| formula | space group | method | result |
|---|---|---|---|
| NaDyS2 | R-3m | DFT (r2SCAN) | ⟨V_Bader⟩(Na) 9.3 Å3; ⟨V_Bader⟩(Dy) 15.5 Å3; ⟨V_Bader⟩(S) 32.7 Å3 |
| BaPtO3 | P63cm | DFT (r2SCAN) | ⟨V_Bader⟩(Ba) 23.9 Å3; ⟨V_Bader⟩(Pt) 13.1 Å3; ⟨V_Bader⟩(O) 13.5 Å3 |
| CaPd12Bi3 | P4/mmm | DFT (r2SCAN) | ⟨V_Bader⟩(Ca) 11.4 Å3; ⟨V_Bader⟩(Pd) 17.3 Å3; ⟨V_Bader⟩(Bi) 18.6 Å3 |
| AuTiF6 | C2/m | r2SCAN+U+rVV10 | ⟨V_Bader⟩(Au) 18.8 Å3; ⟨V_Bader⟩(Ti) 6.5 Å3; ⟨V_Bader⟩(F) 13.8 Å3 |
| V2RhPd | P4/mmm | DFT (r2SCAN) | ⟨V_Bader⟩(V) 10.3 Å3; ⟨V_Bader⟩(Rh) 17.1 Å3; ⟨V_Bader⟩(Pd) 17.6 Å3 |
| Ba2Ir2InSn3 | Cm | DFT (r2SCAN) | ⟨V_Bader⟩(Ba) 27.7 Å3; ⟨V_Bader⟩(Ir) 26.8 Å3; ⟨V_Bader⟩(In) 25.4 Å3; ⟨V_Bader⟩(Sn) 26.5 Å3 |
| C10H10N8Ni | P-1 | r2SCAN+rVV10 | ⟨V_Bader⟩(Ni) 8.9 Å3; ⟨V_Bader⟩(C) 11.3 Å3; ⟨V_Bader⟩(N) 13.2 Å3; ⟨V_Bader⟩(H) 6.2 Å3 |
| C22H20N2O18U2 | P-1 | r2SCAN+rVV10 | ⟨V_Bader⟩(N) 13.4 Å3; ⟨V_Bader⟩(H) 4.8 Å3; ⟨V_Bader⟩(U) 14.5 Å3; ⟨V_Bader⟩(C) 7.7 Å3; ⟨V_Bader⟩(O) 16.0 Å3 |
| Sr3V2O8 | R-3m | DFT (r2SCAN) | ⟨V_Bader⟩(Sr) 16.5 Å3; ⟨V_Bader⟩(V) 7.2 Å3; ⟨V_Bader⟩(O) 14.9 Å3 |
| Li2ZrGeS4 | P2/m | DFT (r2SCAN) | ⟨V_Bader⟩(Li) 3.8 Å3; ⟨V_Bader⟩(Zr) 12.6 Å3; ⟨V_Bader⟩(Ge) 15.2 Å3; ⟨V_Bader⟩(S) 28.1 Å3 |
| AgGa5Al4 | C2/m | DFT (r2SCAN) | ⟨V_Bader⟩(Ag) 22.7 Å3; ⟨V_Bader⟩(Ga) 21.2 Å3; ⟨V_Bader⟩(Al) 13.3 Å3 |
| Hf3Ti3CoTe2 | P-62m | DFT (r2SCAN) | ⟨V_Bader⟩(Hf) 17.0 Å3; ⟨V_Bader⟩(Ti) 13.7 Å3; ⟨V_Bader⟩(Co) 20.4 Å3; ⟨V_Bader⟩(Te) 29.1 Å3 |
| CaP2O6 | C2/c | DFT (r2SCAN) | ⟨V_Bader⟩(Ca) 12.2 Å3; ⟨V_Bader⟩(P) 2.8 Å3; ⟨V_Bader⟩(O) 16.6 Å3 |
| Cd4SiSe6 | Cc | r2SCAN+rVV10 | ⟨V_Bader⟩(Cd) 20.6 Å3; ⟨V_Bader⟩(Si) 7.7 Å3; ⟨V_Bader⟩(Se) 32.7 Å3 |
| MgTiPd4Zn2 | P4/mmm | DFT (r2SCAN) | ⟨V_Bader⟩(Mg) 5.2 Å3; ⟨V_Bader⟩(Ti) 9.7 Å3; ⟨V_Bader⟩(Pd) 19.4 Å3; ⟨V_Bader⟩(Zn) 12.4 Å3 |
| NaPbMnCl6 | C2 | r2SCAN+U+rVV10 | ⟨V_Bader⟩(Na) 8.6 Å3; ⟨V_Bader⟩(Pb) 24.8 Å3; ⟨V_Bader⟩(Mn) 9.7 Å3; ⟨V_Bader⟩(Cl) 31.3 Å3 |